Task: estimate the DFT-r2SCAN result for Si_{i} in MoTaC (space group C2/m, no. 12).
Answer: excess volume of the cell with one added Si atom over the pristine cell 16.2 Å3 and net cell magnetic moment change ΔM for one added Si atom 0.00 Bohr magnetons